DFT results

DFT-r2SCAN run on Cs3SnF7 in P4/mbm finished: conduction-band effective mass = 0.68 m_0
r2SCAN+D3(BJ) run on XeBr2 in I4/mmm (remark: doubtful) finished: conduction-band effective mass = 0.70 m_0
DFT-r2SCAN run on SrAgScSe2S in Cmcm finished: conduction-band effective mass = 0.88 m_0
rev-vdW-DF2 run on ZrSnPtS₆ in P3m1 finished: conduction-band effective mass = 0.54 m_0
r2SCAN+D3(BJ) run on GaB₃N₄ in Imm2 finished: conduction-band effective mass = 0.61 m_0
DFT-r2SCAN run on β-B₂O₃ finished: conduction-band effective mass = 0.62 m_0
DFT-r2SCAN run on Ba2CaWN4 in Fddd finished: conduction-band effective mass = 1.10 m_0
r2SCAN+U run on RbPb₂CeCl₈ in P2/m finished: conduction-band effective mass = 25.00 m_0